| formula | symmetry | method | remark | result |
|---|---|---|---|---|
| K2Sb4O11 | C2/m | DFT-r2SCAN | without LO-TO splitting | highest zone-center phonon 849 cm⁻¹ |
| Ca2YSbO6 | R-3 | DFT-r2SCAN | - | electron density of states mass 0.46 m_e; effective density of conduction states at 300 K 7.8e+18 per cm³; distance to the next conduction band 1.07 eV; hole mass 2.5 m_e; hole density of states mass 5.4 m_e; effective density of valence states at 300 K 3.2e+20 per cm³ |